First-principles data

Within Boltzmann equation in r²SCAN, with Si's mass set to 72.6, zincblende GeSi (temperature: 300, mass of: Si, mass: 72.6) is found to have a mean lattice thermal conductivity at 300 K by the Boltzmann equation in r2SCAN, with one element's mass changed of 79.64 W/(m K), a lattice thermal conductivity in its best direction at 300 K by the Boltzmann equation in r2SCAN, with one element's mass changed of 79.64 W/(m K), a lattice thermal conductivity in its worst direction at 300 K by the Boltzmann equation in r2SCAN, with one element's mass changed of 79.64 W/(m K), a ratio of the best direction's lattice thermal conductivity to the worst's at 300 K by the Boltzmann equation in r2SCAN, with one element's mass changed of 1.00, a mean lattice thermal conductivity with one isotope of each element at 300 K by the Boltzmann equation in r2SCAN, with one element's mass changed of 88.55 W/(m K) and a mean width of the phonons, as a share of their frequency, at 300 K by the Boltzmann equation in r2SCAN, with one element's mass changed of 0.32 %.
Within Boltzmann equation in r²SCAN+rVV10, with P's mass set to 74.9, Zn2SnSiP4 (I-4) (temperature: 300, mass of: P, mass: 74.9) is found to have a mean lattice thermal conductivity at 300 K by the Boltzmann equation in r2SCAN, with one element's mass changed of 20.85 W/(m K), a lattice thermal conductivity in its best direction at 300 K by the Boltzmann equation in r2SCAN, with one element's mass changed of 21.17 W/(m K), a lattice thermal conductivity in its worst direction at 300 K by the Boltzmann equation in r2SCAN, with one element's mass changed of 20.20 W/(m K), a ratio of the best direction's lattice thermal conductivity to the worst's at 300 K by the Boltzmann equation in r2SCAN, with one element's mass changed of 1.05, a mean lattice thermal conductivity with one isotope of each element at 300 K by the Boltzmann equation in r2SCAN, with one element's mass changed of 21.70 W/(m K) and a mean width of the phonons, as a share of their frequency, at 300 K by the Boltzmann equation in r2SCAN, with one element's mass changed of 0.48 %.
Within Boltzmann equation in r²SCAN, with Cr's mass set to 115, In3CrO6 (R-3) (temperature: 300, grain: 20, mass of: Cr, mass: 115.0) (remark: without scattering by spins) is found to have a mean lattice thermal conductivity at 300 K by the Boltzmann equation in r2SCAN, with one element's mass changed of 14.75 W/(m K), a lattice thermal conductivity in its best direction at 300 K by the Boltzmann equation in r2SCAN, with one element's mass changed of 15.52 W/(m K), a lattice thermal conductivity in its worst direction at 300 K by the Boltzmann equation in r2SCAN, with one element's mass changed of 13.19 W/(m K), a ratio of the best direction's lattice thermal conductivity to the worst's at 300 K by the Boltzmann equation in r2SCAN, with one element's mass changed of 1.18, a mean lattice thermal conductivity with one isotope of each element at 300 K by the Boltzmann equation in r2SCAN, with one element's mass changed of 14.77 W/(m K) and a lattice thermal conductivity along a at 300 K by the Boltzmann equation in r2SCAN, with one element's mass changed of 15.52 W/(m K).